First-principles data

Formula & Symmetry & Theory & Formation energy [eV per atom] \\
\hline
Al$_{3}$NbPd$_{12}$ & P4/mmm, tetragonal & GGA-PBEsol & -0.6 \\
V3Co2Pt & P4/mmm & HSE & -0.1 \\